First-principles data

| crystal | symmetry | theory | remark | result |
|---|---|---|---|---|
| CaSiF6 | R-3 | r2SCAN | doubtful: it relaxed to a cell whose proportions differ from the given one's by over 8% | unit-cell volume (hexagonal axes) 316.4 Å³; number of formula units Z 3 |
| Pd6Pt2Sb | Immm | r2SCAN | - | volume of the unit cell (Z = 2) 288.7 Å³ |
| ZrTi2O | Cmmm | r2SCAN | - | unit cell volume 118.4 Å³; number of formula units Z 2 |
| MoSiC2 | P3m1 | PBEsol | - | unit cell volume 90.91 Å³; number of atoms in the cell 8 |
| thallium tetrafluoroaluminate | P4/mmm | SevenNet-0 (machine-learned potential) | - | cell volume 88.77 Å³; number of atoms in the cell 6; volume per atom 14.79 Å³ |
| Ta3Ru4Ga | C2/m | PBEsol | - | unit cell volume 238.8 Å³; number of formula units Z 2 |
| HfZr2SiO8 | Pmmn | r2SCAN | - | volume of the unit cell 273.0 Å³; number of atoms in the cell 24 |
| Ac4SbTe7 | P-4m2 | r2SCAN+rVV10 | - | unit-cell volume (Z = 1) 410.5 Å³ |